Simulation summary

- a-SiO2/largely crystalline HfO2 stack with a dipole layer of 75% Al/25% Hg oxide: r²SCAN (remark: a learned potential made the glass) ΔV_th -0.363 V, additional thickness 2.094 Å, per-cation energy referenced to the corresponding crystalline oxide 0.365 eV